First-principles data

DFT-r2SCAN run on tetragonal YU2N2S3 (I4/mmm, No. 139) finished: magnitude of m_s(U) with SOC = 1.17 μB, net spin moment with SOC = 2.62 μB per formula unit